1. Mg3Ag12In (#123): DFT-r2SCAN formation energy -0.11 eV per atom
2. InGa5Sb6 (P3m1), -3% biaxial strain in the (10-10) plane: DFT-PBEsol energy relative to the unstrained cell 17.55 meV/atom, mean in-plane stress, positive in tension -3.241 GPa
3. YNi4Si (Cmmm): r2SCAN+rVV10 formation energy -0.60 eV per atom
4. CaIn2GaSn (#63): DFT-r2SCAN volume 24.8 Å³ per atom